HSE06 gives cubic TiAuGa (No. 216) ((001) plane strained biaxially by -2.4%) a theoretical energy band gap of 0.91 eV.
HSE06 predicts that Sr$_{\mathrm{In}}$ in c-In$_{2}$O$_{3}$ (Wyckoff position 8a (0, 0, 0)) has a free-to-bound emission linewidth at 300 K (electron capture in charge state 0) of 0.63 eV.
PBEsol gives NaCl-type UBi a C$_{44}$ of -11.44 GPa.
r2SCAN predicts that orthorhombic GeO (No. 19) has a volume of 15.4 A^3/atom.